Calculated properties

Q: What does r2SCAN give for CaS2 (space group No. 15)?
A: The a is 8.841 Å, the unit-cell parameter b is 4.348 Å, the c lattice constant is 8.016 Å, the calculated density is 2.582 g/cm³, the nearest-neighbor distance averaged over all atoms is 2.370 Å and the ∠(a, c) of the conventional cell is 119.5 °.

Q: What does r2SCAN give for Zr3TiPb2N2 (space group P3m1)?
A: The magnetization M is 0.00 μ_B/atom.

Q: What does r2SCAN give for a neutral Al vacancy in chalcopyrite AgAlSe2 (space group I-42d) (Al-rich)?
A: The ΔEf is 4.97 eV.

Task: estimate the r²SCAN+rVV10 result for C16H16ClNO2S (space group No. 2).
Answer: E_f -0.13 eV atom⁻¹